Computed values

According to r²SCAN+U, rhombohedral NaO6Sc2U (R3, rhombohedral) has a net moment per formula unit of 1.0 μB.
According to r2SCAN, Ni2PbSb3O8 (Ama2) has a net moment per formula unit of 0.06 μB.
According to r2SCAN, rhombohedral Cs2H6InNa (R-3m, rhombohedral) has a net moment per formula unit of 0.00 μB.
At the r²SCAN+rVV10 level, trigonal O4RaZn3 (P3_121, trigonal) shows a net moment per formula unit of 0.00 μB.
At the r2SCAN level, orthorhombic HfP2 (Pnma, orthorhombic) shows a net moment per formula unit of 0.00 μB.
According to r2SCAN, rhombohedral Fe3O6Ti (R3, rhombohedral) has a net moment per formula unit of 4.0 μB.
At the optB86b-vdW level, MnFe2Si (Fm-3m) (remark: other calculations of this phase find no net moment) shows a net moment per formula unit of 3.00 μB.
At the r²SCAN+U level, monoclinic Ga3LiNi8O16 (Pm, monoclinic) shows a net moment per formula unit of 6.00 μB.
At the HSE06 level, tetragonal F4LaTl (P4/mmm, tetragonal) shows a net moment per formula unit of 0.00 μB.
According to PBEsol, orthorhombic CrLiO4Pt (Imma, orthorhombic) has a net moment per formula unit of 0.00 μB.
At the PBE+U level, cubic Cr2HgS4 (Fd-3m, cubic) shows a net moment per formula unit of 6.00 μB.
At the r²SCAN+rVV10 level, monoclinic Ba8PtRh2 (C2/m, monoclinic) shows a net moment per formula unit of 0.00 μB.